Simulation summary

- CaSr<sub>2</sub>As<sub>2</sub> (space group No. 72), at 600 K: r²SCAN+rVV10 phonon frequency below which 50% of the heat is carried for a grain size of 100 nm 79 cm-1, phonon frequency below which 90% of the heat is carried for a grain size of 100 nm 215 cm-1
- In<sub>2</sub>CaP<sub>2</sub> (space group No. 166), at 600 K: r²SCAN+rVV10 phonon frequency below which 50% of the heat is carried for a grain size of 100 nm 61 cm-1, phonon frequency below which 90% of the heat is carried for a grain size of 100 nm 170 cm-1
- Ba2HfTiN4 (space group P4mm), at 600 K: r2SCAN phonon frequency below which 50% of the heat is carried for a grain size of 100 nm 81 cm-1, phonon frequency below which 90% of the heat is carried for a grain size of 100 nm 433 cm-1
- NiP<sub>2</sub>S<sub>6</sub> (space group No. 5), at 300 K: r²SCAN+rVV10 phonon frequency below which 50% of the heat is carried for a grain size of 100 nm 68 cm-1, phonon frequency below which 90% of the heat is carried for a grain size of 100 nm 131 cm-1